{"compound": "NV⁻ in 3C-SiC with side Sn and back Sn at (+2, +1, 0)% strain, 4.9% ¹³C and 2.5% ²⁹Si", "method": "VASP (HSE06) and PyCCE", "C-13 Fermi contact constant AFC at C1 [MHz]": 112, "mean number of nuclear memory spins per centre": 0.729, "effective transverse relaxation time T2* [µs]": 1.18}
{"compound": "NV⁻ in diamond with cap Si and back Si at (0, 0, −1)% strain, 1.15% ¹³C and 10% ²⁹Si", "method": "VASP (HSE06) and PyCCE", "C-13 Fermi contact constant AFC at C1 [MHz]": 124, "mean number of nuclear memory spins per centre": 0.504, "effective transverse relaxation time T2* [µs]": 2.14}